Computed values

r2SCAN+rVV10 gives HfIn2I4Cl2 (C2/m) a layer ionisation energy of 6.17 eV, a layer electron affinity of 4.00 eV, a layer thickness between outermost nuclei of 3.32 Å, a layer spacing in the crystal of 6.24 Å and a shortest contact between layers of 3.62 Å.